r²SCAN + SOC gives positive charge carriers (holes) in Ag2HgGeSe2S2 (Fmm2) (remark: The undoped crystal's own electrons and holes change the coefficient by 10 μV/K or more up to 10¹⁸ per cm³ at 300 K, up to 10¹⁹ at 600 K and up to 10²⁰ at 900 K, and the second set's often at heavier doping and lower temperature too. Those values, of which some even have their sign reversed, hang on the gap, and on giving electrons and holes the same relaxation time. r2SCAN usually makes a gap too narrow. HSE06 gives these bands a gap of 0.82 eV) a highest power factor over relaxation time (300 K) of 20 ×10¹⁰ W/(m K² s), a highest power factor over relaxation time (600 K) of 44 ×10¹⁰ W/(m K² s) and a highest power factor over relaxation time (900 K) of 62 ×10¹⁰ W/(m K² s).

HSE06 + SOC predicts that electrons in WO3 (Pbcn) has a highest power factor over relaxation time (300 K) of 12 ×10¹⁰ W/(m K² s), a highest power factor over relaxation time (600 K) of 28 ×10¹⁰ W/(m K² s) and a highest power factor over relaxation time (900 K) of 43 ×10¹⁰ W/(m K² s).

HSE06 + SOC predicts that holes in ZrRhBi (F-43m) has a highest power factor over relaxation time (300 K) of 7.2 ×10¹⁰ W/(m K² s), a highest power factor over relaxation time (600 K) of 22 ×10¹⁰ W/(m K² s) and a highest power factor over relaxation time (900 K) of 46 ×10¹⁰ W/(m K² s).

HSE06 + SOC predicts that positive charge carriers (holes) in BiCdO2Cl (P2_1/m) has a highest power factor over relaxation time (300 K) of 8.4 ×10¹⁰ W/(m K² s), a highest power factor over relaxation time (600 K) of 16 ×10¹⁰ W/(m K² s) and a highest power factor over relaxation time (900 K) of 24 ×10¹⁰ W/(m K² s).

r²SCAN + SOC gives electrons in the conduction band of CaAuSb (P6_3/mmc) (remark: The undoped crystal's own electrons and holes change the coefficient by 10 μV/K or more up to 10²⁰ per cm³ at 300 K, up to 10²⁰ at 600 K and up to 10²¹ at 900 K, and the second set's often at heavier doping and lower temperature too. Those values, of which some even have their sign reversed, hang on the overlap, and on giving electrons and holes the same relaxation time. r2SCAN can close a real gap) a highest power factor over relaxation time (300 K) of 16 ×10¹⁰ W/(m K² s), a highest power factor over relaxation time (600 K) of 49 ×10¹⁰ W/(m K² s) and a highest power factor over relaxation time (900 K) of 77 ×10¹⁰ W/(m K² s).

r²SCAN + SOC gives electrons in the conduction band of KScS2 (R-3m) a highest power factor over relaxation time (300 K) of 15 ×10¹⁰ W/(m K² s), a highest power factor over relaxation time (600 K) of 41 ×10¹⁰ W/(m K² s) and a highest power factor over relaxation time (900 K) of 69 ×10¹⁰ W/(m K² s).

HSE06 + SOC gives holes in BaSrO2 (R-3m) a highest power factor over relaxation time (300 K) of 49 ×10¹⁰ W/(m K² s), a highest power factor over relaxation time (600 K) of 96 ×10¹⁰ W/(m K² s) and a highest power factor over relaxation time (900 K) of 110 ×10¹⁰ W/(m K² s).

HSE06 predicts that positive charge carriers (holes) in Tm2O2S (P-3m1) has a highest power factor over relaxation time (300 K) of 18 ×10¹⁰ W/(m K² s), a highest power factor over relaxation time (600 K) of 34 ×10¹⁰ W/(m K² s) and a highest power factor over relaxation time (900 K) of 49 ×10¹⁰ W/(m K² s).

r²SCAN + SOC gives positive charge carriers (holes) in Ruddlesden-Popper Ca3Ti2O7 (remark: The holes are so heavy that they may hop rather than move in bands, which the calculation assumes) a highest power factor over relaxation time (300 K) of 14 ×10¹⁰ W/(m K² s) and a highest power factor over relaxation time (600 K) of 17 ×10¹⁰ W/(m K² s).

r²SCAN + SOC predicts that positive charge carriers (holes) in Li3DySb2 (P-3m1) (remark: The undoped crystal's own electrons and holes change the coefficient by 10 μV/K or more up to 10¹⁹ per cm³ at 300 K, up to 10²⁰ at 600 K and up to 10²⁰ at 900 K, and the second set's often at heavier doping and lower temperature too. Those values, of which some even have their sign reversed, hang on the overlap, and on giving electrons and holes the same relaxation time. r2SCAN can close a real gap. In the DFT code and without spin-orbit coupling, HSE06 gives these bands a gap of 0.12 eV) has a highest power factor over relaxation time (300 K) of 2.5 ×10¹⁰ W/(m K² s), a highest power factor over relaxation time (600 K) of 9.4 ×10¹⁰ W/(m K² s) and a highest power factor over relaxation time (900 K) of 21 ×10¹⁰ W/(m K² s).

r²SCAN + SOC gives positive charge carriers (holes) in pyrochlore Pt2In2O7 a highest power factor over relaxation time (300 K) of 5.9 ×10¹⁰ W/(m K² s), a highest power factor over relaxation time (600 K) of 15 ×10¹⁰ W/(m K² s) and a highest power factor over relaxation time (900 K) of 20 ×10¹⁰ W/(m K² s).

r²SCAN + SOC predicts that electrons in the conduction band of CaTiGeO5 (C2/c) has a highest power factor over relaxation time (300 K) of 7.2 ×10¹⁰ W/(m K² s), a highest power factor over relaxation time (600 K) of 22 ×10¹⁰ W/(m K² s) and a highest power factor over relaxation time (900 K) of 37 ×10¹⁰ W/(m K² s).

r²SCAN + SOC predicts that electrons in the conduction band of olivine-type Mg2SiS4 (Pnma) has a highest power factor over relaxation time (600 K) of 16 ×10¹⁰ W/(m K² s) and a highest power factor over relaxation time (900 K) of 30 ×10¹⁰ W/(m K² s).

r²SCAN + SOC predicts that electrons in MgCdS2 (Cm) has a highest power factor over relaxation time (300 K) of 2.0 ×10¹⁰ W/(m K² s), a highest power factor over relaxation time (600 K) of 5.4 ×10¹⁰ W/(m K² s) and a highest power factor over relaxation time (900 K) of 9.7 ×10¹⁰ W/(m K² s).

r²SCAN + SOC predicts that positive charge carriers (holes) in Th3P4-type Th3Sb4 (remark: The undoped crystal's own electrons and holes change the coefficient by 10 μV/K or more up to 10¹⁹ per cm³ at 300 K, up to 10²⁰ at 600 K and up to 10²⁰ at 900 K, and the second set's often at heavier doping and lower temperature too. Those values hang on the gap, and on giving electrons and holes the same relaxation time. r2SCAN usually makes a gap too narrow. HSE06 gives these bands a gap of 0.07 eV) has a highest power factor over relaxation time (300 K) of 16 ×10¹⁰ W/(m K² s), a highest power factor over relaxation time (600 K) of 35 ×10¹⁰ W/(m K² s) and a highest power factor over relaxation time (900 K) of 46 ×10¹⁰ W/(m K² s).

HSE06 + SOC gives holes in YScN2 (P4/mmm) a highest power factor over relaxation time (300 K) of 9.9 ×10¹⁰ W/(m K² s), a highest power factor over relaxation time (600 K) of 32 ×10¹⁰ W/(m K² s) and a highest power factor over relaxation time (900 K) of 70 ×10¹⁰ W/(m K² s).

r²SCAN + SOC predicts that positive charge carriers (holes) in KAuF4 (I4/mcm) (remark: The holes are so heavy that they may hop rather than move in bands, which the calculation assumes) has a highest power factor over relaxation time (300 K) of 14 ×10¹⁰ W/(m K² s), a highest power factor over relaxation time (600 K) of 12 ×10¹⁰ W/(m K² s) and a highest power factor over relaxation time (900 K) of 9.1 ×10¹⁰ W/(m K² s).

r²SCAN + SOC predicts that positive charge carriers (holes) in KMgP (P4/nmm) has a highest power factor over relaxation time (300 K) of 24 ×10¹⁰ W/(m K² s), a highest power factor over relaxation time (600 K) of 52 ×10¹⁰ W/(m K² s) and a highest power factor over relaxation time (900 K) of 73 ×10¹⁰ W/(m K² s).

HSE06 + SOC gives positive charge carriers (holes) in Ba2AuN (R-3m) a highest power factor over relaxation time (300 K) of 39 ×10¹⁰ W/(m K² s), a highest power factor over relaxation time (600 K) of 72 ×10¹⁰ W/(m K² s) and a highest power factor over relaxation time (900 K) of 86 ×10¹⁰ W/(m K² s).

HSE06 + SOC predicts that positive charge carriers (holes) in Ca3BiP (Pnma) has a highest power factor over relaxation time (with a coefficient of at least 100 microvolt per K, 300 K) of 3.2 ×10¹⁰ W/(m K² s).

r²SCAN + SOC predicts that positive charge carriers (holes) in Ge3Te2Se (P-3m1) (remark: The undoped crystal's own electrons and holes change the coefficient by 10 μV/K or more up to 10¹⁸ per cm³ at 300 K, up to 10¹⁹ at 600 K and up to 10²⁰ at 900 K, and the second set's often at heavier doping and lower temperature too. Those values hang on the gap, and on giving electrons and holes the same relaxation time. r2SCAN usually makes a gap too narrow. HSE06 gives these bands a gap of 0.29 eV) has a highest power factor over relaxation time (300 K) of 54 ×10¹⁰ W/(m K² s), a highest power factor over relaxation time (600 K) of 120 ×10¹⁰ W/(m K² s) and a highest power factor over relaxation time (900 K) of 190 ×10¹⁰ W/(m K² s).

HSE06 + SOC predicts that positive charge carriers (holes) in LaAgZnAs2 (P3m1) has a highest power factor over relaxation time (with a coefficient of at least 100 microvolt per K, 300 K) of 3.3 ×10¹⁰ W/(m K² s), a highest power factor over relaxation time (with a coefficient of at least 100 microvolt per K, 600 K) of 21 ×10¹⁰ W/(m K² s) and a highest power factor over relaxation time (with a coefficient of at least 100 microvolt per K, 900 K) of 55 ×10¹⁰ W/(m K² s).

HSE06 + SOC predicts that positive charge carriers (holes) in MgHfNi2Bi2 (I-42d) has a highest power factor over relaxation time (with a coefficient of at least 100 microvolt per K, 300 K) of 2.6 ×10¹⁰ W/(m K² s), a highest power factor over relaxation time (with a coefficient of at least 100 microvolt per K, 600 K) of 12 ×10¹⁰ W/(m K² s) and a highest power factor over relaxation time (with a coefficient of at least 100 microvolt per K, 900 K) of 30 ×10¹⁰ W/(m K² s).

r²SCAN + SOC predicts that electrons in Mg6TiO8 (Fm-3m) has a highest power factor over relaxation time (300 K) of 24 ×10¹⁰ W/(m K² s), a highest power factor over relaxation time (600 K) of 26 ×10¹⁰ W/(m K² s) and a highest power factor over relaxation time (900 K) of 23 ×10¹⁰ W/(m K² s).